| Crystal | Symmetry | Case | observed | Functional | Bulk elastic modulus [GPa] |
|---|---|---|---|---|---|
| hexagonal LiCuBe₅ | P6̄m2, #187 | - | - | r²SCAN | 106 |
| tetragonal LaRh₂Si₂ | I4/mmm, #139 | - | - | r²SCAN | 130 |
| ferroelectric lithium niobate | - | 4 GPa | LiNbO3 (R3c) at ambient pressure: bulk modulus 112 GPa | PET-OMAD-S (machine-learned potential) | 128 |
| rhombohedral Cr₃CN₂ | R3̄m, #166 | - | - | GGA-PBE | 348 |
| cubic ordered Na₁.₂₅Li₀.₇₅Te | P4̄3m, #215 | - | - | PBEsol+D3(BJ) | 25 |
| CdAu3 | Pm-3m | - | - | GGA-PBEsol | 148 |
| cubic Ti₃NbH₈ | Pm3̄m, #221 | - | - | PET-OMAD-S (machine-learned potential) | 142 |
| monoclinic RbScTiO₄ | P2₁/m, #11 | - | - | r2SCAN+rVV10 | 82 |